Computed values

Q: What does r2SCAN+U+rVV10 give for Cu2CoSbO5 (Cm, #8)?
A: The conventional cell volume (108 atoms) is 1234 Å³.